At the PBEsol level, niobium (#229) shows a volume of the conventional unit cell (2 atoms) of 34.86 Å³.
According to PBE, barium indium niobate (#123) has a volume of the conventional unit cell of 148.2 Å³, a number of formula units Z of 1 and a volume per atom of 14.82 Å³.
According to PET-OMat-S (machine-learned potential), MgTi$_{4}$SnC$_{2}$ (#187) has a volume of the conventional unit cell (8 atoms) of 122.5 Å³.
According to MACE-MPA-0 (machine-learned potential), BaSrRu$_{2}$O$_{6}$ (#38) has a volume of the conventional unit cell of 263.8 Å³ and a number of atoms in the cell of 20.
At the r²SCAN+D3(BJ) level, Rb$_{2}$SrOsO$_{6}$ (#225) shows a volume of the conventional unit cell (40 atoms) of 636.1 Å³.
At the TM level, KMg$_{4}$Bi$_{3}$ (#123) shows a volume of the conventional unit cell (Z = 1) of 245.8 Å³ and a volume per atom of 30.72 Å³.
At the TM level, WC-type tantalum nitride shows a volume of the conventional unit cell of 21.55 Å³, a number of atoms in the cell of 2 and a volume per atom of 10.78 Å³.
According to HSE06, Cd3HgSe2S2 (Amm2) has a volume of the conventional unit cell of 438.1 Å³ and a number of atoms in the cell of 16.
At the PBEsol level, Sc2TeSeH2 (P-6m2) shows a volume of the conventional unit cell of 87.88 Å³, a number of formula units Z of 1 and a volume per atom of 14.65 Å³.
According to PET-OMat-S (machine-learned potential), La2NiMnS6 (Fm-3m) has a volume of the conventional unit cell of 776.4 Å³, a number of atoms in the cell of 40 and a volume per atom of 19.41 Å³.
At the PET-OMAD-S+D3(BJ) (machine-learned potential) level, Mg$_{2}$PBr (#187) shows a volume of the conventional unit cell of 93.35 Å³ and a number of formula units Z of 1.
According to r²SCAN+U, GaAl$_{2}$CrO$_{6}$ (#36) has a volume of the conventional unit cell of 383.6 Å³ and a number of atoms in the cell of 40.
According to PBEsol, Pd$_{8}$Cu (#139) has a volume of the conventional unit cell (Z = 2) of 256.2 Å³.
At the r²SCAN+rVV10 level, Sn$_{3}$BrCl$_{5}$ (#12) shows a volume of the conventional unit cell (Z = 4) of 1139 Å³.
According to optB88-vdW, CsLu$_{7}$S$_{11}$ (#64) has a volume of the conventional unit cell of 3823 Å³ and a number of formula units Z of 8.
According to r²SCAN+rVV10, CsYCd$_{2}$Br$_{8}$ (#12) has a volume of the conventional unit cell (24 atoms) of 851.8 Å³ and a volume per atom of 35.49 Å³.
According to HSEsol, lithium calcium silicate (#121) has a volume of the conventional unit cell of 159.5 Å³ and a number of formula units Z of 2.
At the r²SCAN+rVV10 level, La$_{4}$N$_{2}$TeSe$_{2}$ (#12) shows a volume of the conventional unit cell of 509.8 Å³ and a number of formula units Z of 2.
According to r2SCAN, Ba2ZnCu (P4/mmm) has a volume of the conventional unit cell (Z = 1) of 128.9 Å³.
At the GFN1-xTB (tight binding) level, In5P4As (Imm2) shows a volume of the conventional unit cell of 537.3 Å³ and a number of formula units Z of 2.
At the PET-OMat-S (machine-learned potential) level, C54 titanium disilicide shows a volume of the conventional unit cell of 339.4 Å³ and a number of formula units Z of 8.
According to r2SCAN, CdTl$_{4}$P$_{4}$Se (#160) has a volume of the conventional unit cell (hexagonal axes) of 836.8 Å³ and a number of atoms in the cell of 30.
According to r2SCAN, rutile SnO2 (P42/mnm) has a volume of the conventional unit cell of 72.52 Å³ and a number of formula units Z of 2.
According to PBEsol, ZrTiS4 (P2/c) has a volume of the conventional unit cell of 251.0 Å³ and a number of formula units Z of 2.